DFT results

Crystal & Functional & Result \\
\hline
Cmcm Fe3Al2Si4(010) deposited on I4_1md NbAs(001) & r2SCAN+rVV10 & shortest distance across 2.52 Å \\
Fddd TiSi2(010) deposited on R-3m Ba3As2O8(0001) & r2SCAN+rVV10 & shortest distance across 1.83 Å; interface dipole 3.48 eV \\
C2/m Ni3Sn4(100) deposited on I-42d CuGaS2(101) & r2SCAN+rVV10 & shortest distance across 2.09 Å \\
P63/mmc C(0001) on R3c BaB2O4(11-20) & r2SCAN+rVV10 & shortest distance across 2.79 Å; interface dipole -0.111 eV \\
Pm-3m NdHg(100) deposited on I4/mmm Ba2ZnN2(001) & r2SCAN+rVV10 & shortest distance across 2.26 Å \\
Pm-3m YB6(110) deposited on P4_2/nmc HfO2(100) & r2SCAN+rVV10 & shortest distance across 1.46 Å; interface dipole 2.32 eV \\
P6_3/mmc Ti3Al(0001) deposited on P-3m1 CaI2(0001) & r2SCAN+rVV10 & shortest distance across 2.84 Å; interface dipole 0.46 eV \\
Fm-3m YB12(110) deposited on I222 Ag2BaSnS4(100) & r2SCAN+rVV10 & shortest distance across 1.83 Å; interface dipole 0.201 eV \\